DFT results

TiSiC2 in P3m1, +2% biaxial strain in the (0001) plane, other dimensions held by DFT-LDA -> E(ε) − E(0) 12.88 meV per atom, ⟨σ_∥⟩ (tension positive) 8.735 GPa
FeMnPt₂ in Pmmm, no. 47 by r²SCAN -> maximum local magnetic moment 3.96 μB, magnetization 0.00 T, magnitude of the spin polarisation P at the Fermi energy 0.0 %, min(E_non-FM) − E_FM -134 meV per magnetic atom
MgIrSn in F-43m by r²SCAN, Reuss's bound at 300 K -> r2SCAN Reuss-averaged bulk modulus at 300 K 110.2 GPa
Cd₂K₂PSn in Pmma, no. 51 by r²SCAN -> maximum local magnetic moment 0.21 μB, magnetization 0.00 T, magnitude of the spin polarisation P at the Fermi energy 0.0 %, min(E_non-FM) − E_FM -10 meV per magnetic atom
Hg₂MoO₄·H₂O in C2/c, no. 15 by HSE -> calculated energy gap 3.49 eV
Sr2ScOsO6 in C2/m by r²SCAN -> crystal density 6.59 g/cm3, energy relative to competing phases -100 meV per atom, cohesive energy 6.07 eV/atom
PaRuSi2 in Cmcm by r²SCAN -> average volume per atom 17.3 Å3/atom
Ga₃NP₂ in I4̄m2, no. 119, +1.5% (001) biaxial strain by GGA-PBEsol -> min. optical phonon freq. at Γ (imag. as negative) 90.60 cm⁻¹, orientation-averaged phonon thermal conductivity at 300 K 25.66 W/(m·K), phonon thermal conductivity perpendicular to the c-axis at 300 K 27.98 W/(m·K), directionally averaged lattice thermal conductivity at 300 K without isotope scattering 26.36 W/(m·K)
Ga₂MgTe₄ in I4̄, no. 82 by r²SCAN+rVV10 -> calculated lowest direct bandgap 2.08 eV
AgMo₃ in Pm3̄n, no. 223 by r²SCAN -> calculated energy gap 0.00 eV
CNRb in R3m, no. 160 by r²SCAN -> formation energy from the elements -0.36 eV/atom; vs experimental value: CNRb (Fm-3m): formation enthalpy = -117 kJ/mol (298.15 K)
AgCuIrRu in P3m1, no. 156 by GGA-PBEsol -> mean ρ_0 × λ over crystal directions 7.294 10⁻¹⁶ Ω m², in-plane ρ_0 × λ (⊥ c) 5.911 10⁻¹⁶ Ω m², ρ × λ parallel to the c axis 13.71 10⁻¹⁶ Ω m², VRH Poisson's ratio 0.321, polycrystalline longitudinal sound velocity 4.953 km s⁻¹, isotropic aggregate V_S 2.542 km s⁻¹